crystal  method  free energy of solute segregation to grain boundaries [eV]  ΔE_seg (deepest site) [eV]  solute misfit volume [Å³]
solid solution of yttrium in copper at a temperature of 800 K  r2SCAN  -1.38  -1.65  16.6
H in Ag at 650 K  r2SCAN  0.078  -0.237  3.13